Q: What does DFT-r2SCAN give for LuNbO4 (lutetium niobate) (Pban, no. 50) (remark: doubtful)?
A: The hole effective mass m_h* harmonically averaged over directions is 1.906 mₑ.

Q: What does SevenNet-l3i5 (machine-learned potential) give for Sn5SSe3Te (R3m) (-1.5% uniaxial strain along [0001])?
A: The lowest q = 0 optical phonon frequency ν_opt (minus sign if imaginary) is -58.82 cm⁻¹.

Task: estimate the DFT-r2SCAN result for skutterudite cobalt triarsenide (at 600 K).
Answer: median MFP of heat-carrying phonons 79 nm, median heat-carrier speed 3.2 km/s and median relaxation time of heat-carrying phonons 21 ps

Task: estimate the r²SCAN+rVV10 result for Bi2MgO6(100) (P42/mnm) deposited on RuSi(100) (P213).
Answer: work of separation (WoS) 3.94 J/m^2 and shortest nearest-neighbour distance across the interface 1.62 angstrom

Q: What does r²SCAN+rVV10 give for Ba5Te4Se (Immm, no. 71)?
A: The phonon free energy F_ph(50 K) is 14 meV atom⁻¹, the phonon free energy F_ph(100 K) is 5 meV atom⁻¹, the phonon free energy F_ph(200 K) is -28 meV atom⁻¹, the phonon free energy F_ph(298 K) is -73 meV atom⁻¹, the phonon free energy F_ph(600 K) is -256 meV atom⁻¹ and the phonon free energy F_ph(1000 K) is -560 meV atom⁻¹.

Q: What does r²SCAN+rVV10 give for GaS (gallium(II) sulfide) (P-6m2, no. 187) (at 600 K)?
A: The median v_g of heat-carrying phonons along the κ_max direction is 2.2 km/s and the median lifetime of heat-carrying phonons along the direction of highest thermal conductivity is 20 ps.

Q: What does DFT-r2SCAN give for Al2Nb (P6422, no. 181) (on the lattice of WAl2)?
A: The mean nearest-neighbour (NN) spacing is 2.641 angstrom and the average Nb-site bond length (10 nearest neighbors) is 2.731 angstrom.

Q: What does PBEsol+SOC give for Au4CoSn2S7 (C2) (remark: not the ground state)?
A: The highest spin moment of any atom is 2.186 Bohr magnetons and the max. abs. orbital moment on a single atom is 0.184 Bohr magnetons.

Q: What does DFT-r2SCAN give for a neutral Ag vacancy in AgZn2AlSe4 (I-42m) (Ag-rich)?
A: The formation energy without structural relaxation is 1.35 eV.

Q: What does DFT-r2SCAN give for Ga3Au5Sr2 (P-4m2, no. 115)?
A: The hyperbolic window width is 0.30 eV and the average interband dielectric loss factor ε″ over the 800–2500 nm band is 38.

Task: estimate the DFT-r2SCAN result for Li4ZnSi (P-3m1).
Answer: area-weighted mean surface energy from the Wulff construction 0.61 J/m^2, area fraction of the dominant facet family in the Wulff shape 61 %, flatness of the Wulff construction 1, Wulff shape elongation 1.03, equilibrium crystal shape (ECS) sphericity Ψ 0.87 and ΔE_f (5 nm particle) -0.179 eV/atom

Q: What does a learned potential give for amorphous Si69La13Y12Sc6 oxide?
A: The ρ is 3.216 g cm⁻³, the atomic density (N) is 68.583 atoms/nm³ and the mean cation coordination number is 4.750.

Q: What does r²SCAN+rVV10 with HSE06 band edges give for Pnma PtSi(100) on Cmcm CaSO4(100) (remark: this method failed a lab check: a barrier's change between two metals on one substrate)?
A: The n-type Schottky barrier is 3.65 eV and the p-type Schottky barrier is 4.57 eV.

Q: What does DD-r²SCANH give for Cs2GeCl5I (I4mm, no. 107)?
A: The computed band gap is 3.61 eV.

Task: estimate the HSE06+SOC result for valence-band holes in Zn3HgS4 (Pmn21, no. 31).
Answer: maximum S²σ/τ at 300 K 9.4 ×10¹⁰ W/(m K² s), maximum S²σ/τ at 600 K 30 ×10¹⁰ W/(m K² s) and maximum S²σ/τ at 900 K 50 ×10¹⁰ W/(m K² s)

Task: estimate the DFT-r2SCAN result for CaBa3Sb2O9 (P-3m1, no. 164).
Answer: E_above_hull 7 meV atom⁻¹, cohesive energy 5.17 eV/atom, mass density 6.37 g cm⁻³ and ΔE_f with SOC -2.575 eV/atom

Q: What does DFT-r2SCAN give for Ni3Ca5 (I4/mcm, no. 140)?
A: The ρ × λ (worst axis) is 39.9 ×10⁻¹⁶ Ω m².

Task: estimate the DFT-r2SCAN result for ZnAg6F8 (R-3, no. 148).
Answer: frequency of the strongest IR mode 213 cm⁻¹, IR intensity of the most intense mode 948 km/mol, sum of infrared (IR) band intensities 2795 km/mol and highest infrared-active longitudinal optical mode frequency 392 cm⁻¹

Task: estimate the r²SCAN+rVV10 result for C14H10BrN3 (Cc, no. 9).
Answer: ΔH_f 0.08 eV/atom

Task: estimate the r²SCAN+rVV10, for the best-conducting or the mean polarisation result for Sn2GaGe2 (I-4, no. 82) (wavelength: 633, thickness: 10) (remark: above a zero of ε1 at 1.28 eV that is too damped to count).
Answer: ħω_p of the lowest plasmon (most conductive polarisation or polarisation average) 14.31 eV

Q: What does DFT-r2SCAN give for NaGe3P3 (Pmc21, no. 26)?
A: The Ge 4s PDOS per atom integrated over occupied states is 1.4, the band center ε_4s − E_VBM of occupied Ge states is -8.31 eV, the Ge 4p PDOS per atom integrated over occupied states is 2.5, the P 3p PDOS per atom integrated over occupied states is 3.7 and the band center ε_3p − E_VBM of occupied P states is -2.88 eV.

Q: What does r²SCAN shifted to the HSE06 gap give for Na2PbOsO6 (C2/m)?
A: The computed onset energy in excess of the band gap E_g is 0.21 eV, the E_onset (direct absorption, α = 10/μm) is 0.91 eV, the optical absorption coefficient for vertical transitions at a wavelength of 589 nm is 10 per μm and the limiting efficiency of a 0.5-micrometre-thick solar cell based on the direct absorption spectrum is 11.8 %.

Q: What does DFT-r2SCAN give for Ir5MgSc4 (P4/mmm, no. 123)?
A: The volume-normalised absorption cross-section of a small spherical particle in water over 400–700 nm is 23 μm²/μm³ and the volume-normalised absorption cross-section of a small spherical particle in water over 700–1350 nm is 4.0 μm²/μm³.

Q: What does the study of adsorption in HSE06 (starting from r²SCAN's structures) give for a Zn3CdO4(11-20) slab (P3m1, no. 156) (remark: at this coverage)?
A: The ΔE_H* (HSE06) is -0.30 eV.